First-principles data

At the DFT (r2SCAN) level, CsKI2 (P4/mmm) shows a pressure derivative of the average refractive index (dn/dP) of 43.78 10⁻³ per GPa, a maximum stress-optic coefficient of 29.49 per TPa, a max. AOFM for longitudinal acoustic waves of 38.64 10⁻¹⁵ s³/kg and a maximum Brillouin figure of merit n⁷p²/(ρv) of 298.5 10⁻⁹ m² s/kg.
At the HSE06+D3 level, TlInSeS (No. 160) shows a volume per atom of 24.4 A^3/atom.
At the DFT (PBEsol) level, the TiCr2Ni9(001) surface (No. 123) shows a surface energy of 2.75 J/m2.
At the r2SCAN+rVV10 level, NaBiGe2Cl8 (No. 2) shows a theoretical VBM–CBM gap of 2.91 eV.
According to hybrid DFT (HSE06), cubic perovskite caesium tin bromide has a theoretical min. direct gap of 0.68 eV, a theoretical E_g^SOC of 0.30 eV and a theoretical smallest direct gap including spin–orbit coupling (SOC) of 0.30 eV.
According to DFT (r2SCAN), Sr2CaPt4Sb3 (No. 115) has an electric field gradient (EFG) V_zz at strontium nuclei of 1.82 ×10²¹ V/m², an electric field gradient asymmetry η at the strontium nucleus of 0.23, a magnitude of the Sr quadrupole coupling constant of 13.4 MHz, a Sr NQR frequency ν_NQR (highest line) of 2.23 MHz, an electric field gradient (EFG) V_zz at calcium nuclei of 2.80 ×10²¹ V/m² and an electric field gradient asymmetry η at the calcium nucleus of 0.00.
At the DFT (r2SCAN) level, ScNi2Zn4 (No. 139) shows an average Sc Bader charge of 1.55 e, an average Ni Bader charge of -0.32 e and an average Zn Bader charge of -0.23 e.
According to r2SCAN and r2SCAN+rVV10, Cd2SeS (I-42d) has a largest electro-optic tensor element r_ij of 4.05 pm/V, a maximum n³r of 59.4 pm/V and a largest n³r divided by the dielectric constant along the field of 6.30 pm/V.
According to DFT (PBEsol), alpha-AgGaO2 (R-3m) (+2.25% biaxial strain in the (0001) plane) has a m_h* (harmonic average over directions) of 0.880 mₑ, a total energy per atom referenced to zero strain of 10.14 meV/atom and a mean in-plane stress σ_∥ (positive = tensile) of 6.106 GPa.
At the DFT (r2SCAN) level, MnNi9Sb2 (No. 123) shows a total magnetic moment per atom of 0.51 Bohr magnetons per atom.
According to DFT (r2SCAN), Sc4AuGa3 (No. 123) has a crystallographic density D_x of 6.400 g cm⁻³, a nearest-neighbor distance averaged over all atoms of 2.910 angstrom, a lattice parameter a of 4.722 angstrom, a c of 6.817 angstrom and a mean bond length between the Ga site and its 8 nearest neighbours of 2.911 angstrom.
According to PBEsol+DMFT, the (10-10) surface of VAu3 (P63/mmc) (9.9 Å film) (remark: not the ground state) has a maximum dynamically screened moment of a d shell in the paramagnetic state of 3.160 μB and a largest instantaneous d-shell magnetic moment of 3.358 μB.
According to DFT (r2SCAN), α-ruthenium tetraphosphide has a 4d-projected electron count per Ru site in the occupied bands of 7.4, a DOS-weighted average of E − E_VBM over occupied Ru 4d states of -2.37 eV, a 3p-projected electron count per P site in the occupied bands of 3.3 and a DOS-weighted average of E − E_VBM over occupied P 3p states of -4.61 eV.
At the r2SCAN+rVV10 level, tetragonal GeO2(100) covered by LuNbO4(010) shows a work of separation of 0.23 J/m2, a shortest interatomic distance across the interface of 2.69 angstrom and an interfacial dipole shift of 0.06 eV.
According to DFT (r2SCAN), the Ti5MoC6(10-1) surface (No. 12) (Ti5MoC6-terminated, with Ti5MoC6 beneath) has a surface energy of 1.58 J/m2.
At the DFT (r2SCAN) level, La8Ge5Te (I-4) shows a bare plasma frequency ω_pl of 1.52 eV, a r.m.s. Fermi speed of 1.83 ×10⁵ m/s, a resistivity–mean free path product (ρλ) of 42.9 ×10⁻¹⁶ Ω m², an ω_p,min of 1.38 eV, a largest intraband plasma frequency of 1.77 eV and a ρλ product along the best axis of 33.1 ×10⁻¹⁶ Ω m².